First-principles data

crystal, symmetry, system, functional, remark, work function [eV], lab value
Cr4LiSe5, I4/m, (100) surface, r²SCAN+rVV10, -, 4.45, -
Cr5Ge3, I4/mcm, "(100) surface, terminated by Cr over Ge", r²SCAN, -, 4.16, -
Zr3Ag4Zn2, Cccm, (021) surface, r²SCAN+rVV10, -, 3.88, -
Cu2HfSi4Ti, P4mm, "(001) surface, terminated by 2 Cu over Si and Ti", r²SCAN, -, 4.64, -
Au3Mn2Pd7, Fmmm, (001) surface, r²SCAN, -, 5.03, -
As2Ca, P2_1/m, "(001) surface, terminated by As over Ca", r²SCAN, -, 2.77, -
IrLa2Mg4Pd, Amm2, "(100) surface, terminated by a half-occupied layer of Mg over LaPd", r²SCAN, -, 3.21, -
NiSc2Si, P2_1/m, "(012) surface, no spin", r²SCAN, -, 3.42, -
B4Cr3, Immm, "(011) surface, terminated by Cr over B", r²SCAN, -, 4.12, B4Cr3 (Immm): work function = 3.14 eV (298 K)
N6Sc7Zr2, P-31m, (2-1-11) surface, r²SCAN+rVV10, -, 3.06, -
B2 TcTi, -, (111) surface, r²SCAN, -, 3.93, -
Au3Bi4Nd3, I-43d, "(100) surface, terminated by 2 Bi over Nd2Au2", r²SCAN+rVV10, -, 3.94, -
ordered Hg0.8Zn0.2Te, R3m, "(01-12) surface, terminated by a half-occupied layer of Hg over Te, Hg, Te, Hg, Te, Hg and Te", r²SCAN+rVV10, -, 5.32, -
Al4ScY3, P4/mmm, "(101) surface, terminated by Y over Al and Sc", r²SCAN, -, 3.40, -
D019 Ir3W, P6_3/mmc, "(10-10) surface, terminated by 2 Ir over WIr", r²SCAN, -, 5.18, -
Ni8Pt, Immm, (101) surface, r²SCAN, -, 4.52, -
Ag2Al4Cu, Imm2, "(010) surface, 7.7 Å film", HSE06, "doubtful: the cells may differ in a second way, such as a distortion that only some of them made, so their differences needn't come from the stated change", 4.40, -
ordered Ag2Te0.5Se2.5, I4/m, "(110) surface, terminated by AgSe over Se", r²SCAN, -, 4.96, -
BaAuGe, -, "(11-20) film, about 9 Å thick (on the ordered crystal's own axes)", r²SCAN, -, 3.18, -
Al2Mn, Cmcm, "(010) surface, terminated by Al over Mn", r²SCAN, -, 4.44, -
RbBi2, Fd-3m, (111) surface, r²SCAN, -, 2.41, -
SrRh3Zn2, P6/mmm, (20-21) surface, r²SCAN+rVV10, -, 3.83, -
Sc6Se2S3, C2/m, "(001) surface, ending in 2 Se over 3 Sc", r²SCAN, -, 5.06, -
Co4MgSc5, P4/mmm, "(001) surface, terminated by Mg over Sc", r²SCAN, -, 3.31, -